r2SCAN meta-GGA gives double perovskite TaLa2NaO6 a cell volume of 277.6 Å³ and a number of atoms in the cell of 20.